* GdLi3P2 (#164), temperature: 300 K: DFT-r2SCAN frequency below which heat is carried (50%) 56 cm-1, frequency below which heat is carried (90%) 219 cm-1
* BaSb2Sr2 (#164), temperature: 300 K: r2SCAN+rVV10 frequency below which heat is carried (50%) 36 cm-1, frequency below which heat is carried (90%) 76 cm-1